Simulation summary

We ran r²SCAN on Ba3ZnSb2O9 [No. 164] and found that its per-axis rms displacement of Ba atoms from equilibrium at 0 K is 0.034 Å, its per-axis rms displacement of Zn atoms from equilibrium at 0 K is 0.042 Å, its per-axis rms displacement of Sb atoms from equilibrium at 0 K is 0.028 Å and its per-axis rms displacement of O atoms from equilibrium at 0 K is 0.060 Å. When hafnium zirconium carbide (Hf2ZrC3) [No. 164] is calculated with r²SCAN, the Hf-projected ⟨ω_ph⟩ is 158 1/cm, the Zr-projected ⟨ω_ph⟩ is 223 1/cm and the C-projected ⟨ω_ph⟩ is 552 1/cm. When La3PtNTe [No. 11] is calculated with r²SCAN+rVV10, the EFG tensor eigenvalue V_zz for N is -1.23 ×10²¹ V/m², the N-site field-gradient asymmetry parameter is 0.34, the magnitude of the N quadrupole coupling constant is 0.610 MHz, the highest zero-field quadrupole resonance frequency of the N nuclei is 0.510 MHz, the EFG tensor eigenvalue V_zz for Te is 6.95 ×10²¹ V/m² and the Te-site field-gradient asymmetry parameter is 0.07. When the P4/nmm WO3(001)/P-43m Cu3VS4(100) heterojunction is calculated with r²SCAN+rVV10 with HSE06 band edges, the hole barrier from WO3 into Cu3VS4 is -1.36 eV and the electron barrier from Cu3VS4 into WO3 is -1.69 eV. When Tl2InSe3 [C2/c] is calculated with r²SCAN+rVV10, the plasma frequency ω_p is 2.94 eV, the root-mean-square Fermi velocity is 5.37 ×10⁵ m/s, the ρ_0λ product is 32.3 ×10⁻¹⁶ Ω m², the lowest Drude plasma frequency is 1.42 eV, the Drude plasma energy (maximum over directions) is 3.82 eV and the resistivity–mean free path product along the best axis is 19.9 ×10⁻¹⁶ Ω m². When potassium strontium tin phosphide (K4Sr2SnP4) [No. 9] is calculated with r²SCAN+rVV10, the EFG tensor eigenvalue V_zz for Sn is -3.54 ×10²¹ V/m² and the Sn-site field-gradient asymmetry parameter is 0.74. When orthorhombic Nd2TiO5 (at a temperature of 300 K) is calculated with r²SCAN, the intragrain lattice thermal conductivity along a for a grain size of 100 nm is 2.6 W m-1 K-1, the intragranular κ_lat along the b axis (grain size 100 nm) is 5.4 W m-1 K-1 and the κ_L ∥ c (within one 100 nm grain) is 2.3 W m-1 K-1. We ran r²SCAN on the 119Sn Mössbauer resonance in intermetallic BaAg3Sn [No. 107] and found that its Sn isomer shift δ (vs. CaSnO3 or SnO2) is 1.88 mm/s, its quadrupole splitting (QS) at the Sn site is -0.51 mm/s, its EFG tensor eigenvalue V_zz for Sn is 6.12 ×10²¹ V/m² and its Sn-site field-gradient asymmetry parameter is 0.00.